Computed values

Calculations on AlCo4Y (P6222) with r2SCAN meta-GGA yield a unit cell volume (Z = 3) of 261.4 Å³.

With GGA-PBE, we obtain for GeLaOs (P4/nmm) a volume of the conventional unit cell of 134.8 Å³ and a number of atoms in the cell of 6.

Calculations on BH4Na (R3) with r2SCAN meta-GGA yield a unit cell volume (hexagonal axes) of 189.2 Å³, a number of atoms in the cell of 18 and a volume per atom of 10.51 Å³.

Calculations on ordered Cd0.25Zn0.75O (P3m1) with AM05 yield a volume of the unit cell of 101.9 Å³ and a number of atoms in the cell of 8.

With GGA-PBEsol, we obtain for CaCu4Zn (Cmmm) a cell volume V (12 atoms) of 179.6 Å³ and a volume per atom of 14.97 Å³.

With r2SCAN-L, we obtain for ScGa2Al2 (I4/mmm) a cell volume (Z = 2) of 177.3 Å³ and a volume per atom of 17.73 Å³.

With GGA-PBEsol, we obtain for CuBi2ReO6 (C2/m) a unit cell volume (20 atoms) of 259.9 Å³ and a volume per atom of 12.99 Å³.

Calculations on ordered CdS0.25Se0.75 (R3m) with PET-OMat-S (machine-learned potential) yield a volume of the conventional unit cell (hexagonal axes) of 694.3 Å³, a number of atoms in the cell of 24 and a volume per atom of 28.93 Å³.

With MACE-MPA-0 (machine-learned potential), we obtain for Al5Co3GeIr3 (Cmm2) a unit cell volume of 305.9 Å³ and a number of formula units Z of 2.

With GGA-PBEsol, we obtain for ordered SrZr0.5Ti0.5O3 (P4mm) a volume of the conventional unit cell (10 atoms) of 130.7 Å³ and a volume per atom of 13.07 Å³.

With MACE-MPA-0 (machine-learned potential), we obtain for C3Nb2Ta4 (Cm) a volume of the conventional unit cell (18 atoms) of 251.8 Å³.

Calculations on Ag5Tl3 (C2/m) with PET-OMat-S (machine-learned potential) (remark: doubtful: it relaxed to a cell whose proportions differ from the given one's by over 8%) yield a unit cell volume (16 atoms) of 348.5 Å³ and a volume per atom of 21.78 Å³.

Calculations on Cd3Mg3S2Te4 (Cm) with HSE06 hybrid DFT yield a volume of the conventional unit cell of 730.2 Å³, a number of formula units Z of 2 and a volume per atom of 30.42 Å³.

Calculations on Au2ZrAl (P4/mmm) with GGA-PBEsol yield a unit cell volume of 69.35 Å³ and a number of atoms in the cell of 4.

With GGA-PBEsol, we obtain for Sr2Ni2InSn5 (Amm2) a conventional cell volume (Z = 2) of 477.8 Å³.

With r2SCAN meta-GGA, we obtain for ordered Hg0.5Zn0.5S (Cm) a volume of the conventional unit cell of 360.2 Å³ and a number of atoms in the cell of 16.

With GGA-PBE, we obtain for HfO6PbSr2 (P4/mmm) a volume of the conventional unit cell of 148.7 Å³ and a number of formula units Z of 1.

Calculations on rhombohedral Sb2Se3 (R-3m) with PBE+D3(BJ) yield a unit cell volume (hexagonal axes, 15 atoms) of 393.7 Å³.

Calculations on HfTe6Ti2 (P-31m) with rVV10 yield a unit-cell volume (9 atoms) of 262.4 Å³.

With r2SCAN meta-GGA, we obtain for Ba2F6Sr (Immm) a volume of the conventional unit cell of 333.9 Å³, a number of formula units Z of 2 and a volume per atom of 18.55 Å³.

With r2SCAN meta-GGA, we obtain for Mg3Hg2 (P4/mbm) a cell volume (10 atoms) of 216.4 Å³ and a volume per atom of 21.64 Å³.

Calculations on Cd3Cu2FeO6 (C2/m) with PET-OMat-S (machine-learned potential) yield a volume of the unit cell (24 atoms) of 291.8 Å³ and a volume per atom of 12.16 Å³.

With HSE06 hybrid DFT, we obtain for Na3Ca3AsSb2 (P-62m) a cell volume V (9 atoms) of 247.6 Å³ and a volume per atom of 27.51 Å³.

With GGA-PBEsol, we obtain for BaTe (Pm-3m) a cell volume V of 72.39 Å³ and a number of atoms in the cell of 2.

Calculations on Y4AlS6 (C2) with PET-MAD-S 1.6 (machine-learned potential) yield a unit cell volume of 484.8 Å³, a number of atoms in the cell of 22 and a volume per atom of 22.04 Å³.

Calculations on K2PtS2 (Cmc21) with MACE-MPA-0 (machine-learned potential) yield a conventional cell volume of 509.8 Å³ and a number of atoms in the cell of 20.

Calculations on La3Si7Sr2 (P-62m) with r2SCAN meta-GGA yield a volume of the unit cell (12 atoms) of 299.5 Å³ and a volume per atom of 24.96 Å³.

Calculations on Mg15NiO16 (P4/mmm) with r2SCAN+U yield a cell volume V of 297.0 Å³, a number of atoms in the cell of 32 and a volume per atom of 9.280 Å³.

With PET-OMat-S (machine-learned potential), we obtain for As3CsHg4 (P4/mmm) a unit cell volume (Z = 1) of 236.0 Å³.

With GGA-PBEsol, we obtain for C2HfSi (P3m1) a cell volume V (Z = 3) of 155.2 Å³.

With r2SCAN meta-GGA, we obtain for CN2V2W (Pm) a unit cell volume of 59.96 Å³, a number of formula units Z of 1 and a volume per atom of 9.993 Å³.

With r2SCAN meta-GGA, we obtain for Cd5GeAs2S4 (P-4m2) a volume of the conventional unit cell of 304.9 Å³ and a number of atoms in the cell of 12.